First-principles data

amorphous Y43Zr43Hf14 oxide was studied in r²SCAN+rVV10 (remark: a learned potential made the glass), where its vibrational entropy at 300 K equals 2.43 k_B per atom and its zero-point vibrational energy (ZPVE) equals 64.1 meV atom⁻¹.
Within r²SCAN+rVV10, In21.2Ga7.2Zn6Sn5.6O59.9 glass (remark: a learned potential made the glass) is found to have a vibrational entropy at 300 K of 2.59 k_B per atom and a zero-point vibrational energy (ZPVE) of 62.9 meV atom⁻¹.
amorphous Fe76B16Zr8 was studied in r2SCAN (remark: a learned potential made the glass), where its vibrational entropy at 300 K equals 3.21 k_B per atom and its zero-point vibrational energy (ZPVE) equals 45.7 meV atom⁻¹.
Within r2SCAN, non-crystalline FeCoB (atomic ratio Fe:Co:B = 75:7:18) (remark: a learned potential made the glass) is found to have a vibrational entropy at 300 K of 3.05 k_B per atom and a zero-point vibrational energy (ZPVE) of 47.1 meV atom⁻¹.
Within r²SCAN+rVV10, amorphous In76Sn17Hf7 oxide (remark: a learned potential made the glass) is found to have a vibrational entropy at 300 K of 2.66 k_B per atom and a zero-point vibrational energy (ZPVE) of 61.8 meV atom⁻¹.
SiN0.429 glass (2.268 g/cc) was studied in r²SCAN+rVV10 (remark: a learned potential made the glass), where its vibrational entropy at 300 K equals 1.90 k_B per atom and its zero-point vibrational energy (ZPVE) equals 81.0 meV atom⁻¹.
amorphous W50Nb32Ni18 was studied in r2SCAN (remark: a learned potential made the glass; some cells are partly ordered), where its vibrational entropy at 300 K equals 4.31 k_B per atom and its zero-point vibrational energy (ZPVE) equals 28.4 meV atom⁻¹.
AsSbSe glass (atomic ratio As:Sb:Se = 9:19:72) was studied in r²SCAN+rVV10 (remark: a learned potential made the glass), where its vibrational entropy at 300 K equals 5.33 k_B per atom and its zero-point vibrational energy (ZPVE) equals 23.3 meV atom⁻¹.
Within r²SCAN+rVV10, amorphous Sb12Te49Se39 (remark: a learned potential made the glass) is found to have a vibrational entropy at 300 K of 5.86 k_B per atom and a zero-point vibrational energy (ZPVE) of 18.9 meV atom⁻¹.
Within r²SCAN+rVV10, Al–Si–Y–O–N glass (17.6 at.% Al, 11.7 at.% Si, 9.8 at.% Y, 53.6 at.% O and 7.3 at.% N) (remark: a learned potential made the glass) is found to have a vibrational entropy at 300 K of 1.82 k_B per atom and a zero-point vibrational energy (ZPVE) of 88.6 meV atom⁻¹.
Within r²SCAN+rVV10, Zr19.9Ta7.7Hf4.5O67.9 glass (remark: a learned potential made the glass) is found to have a vibrational entropy at 300 K of 2.32 k_B per atom and a zero-point vibrational energy (ZPVE) of 69.5 meV atom⁻¹.
amorphous Si54Al28Ge18 oxide was studied in r²SCAN+rVV10 (remark: a learned potential made the glass), where its vibrational entropy at 300 K equals 1.83 k_B per atom and its zero-point vibrational energy (ZPVE) equals 96.3 meV atom⁻¹.
Within r²SCAN+rVV10, SiN0.587 glass (2.482 g/cc) (remark: a learned potential made the glass) is found to have a vibrational entropy at 300 K of 1.68 k_B per atom and a zero-point vibrational energy (ZPVE) of 88.9 meV atom⁻¹.
Within r²SCAN+rVV10, InGeSbSe glass (atomic ratio In:Ge:Sb:Se = 20:6:21:53) (remark: a learned potential made the glass) is found to have a vibrational entropy at 300 K of 5.26 k_B per atom and a zero-point vibrational energy (ZPVE) of 22.4 meV atom⁻¹.
amorphous Al39Ta31Ti30 oxide was studied in r²SCAN+rVV10 (remark: a learned potential made the glass), where its vibrational entropy at 300 K equals 2.00 k_B per atom and its zero-point vibrational energy (ZPVE) equals 79.8 meV atom⁻¹.
Al29.9Si8.4O61.7 glass was studied in r²SCAN+rVV10 (remark: a learned potential made the glass), where its vibrational entropy at 300 K equals 1.58 k_B per atom and its zero-point vibrational energy (ZPVE) equals 94.6 meV atom⁻¹.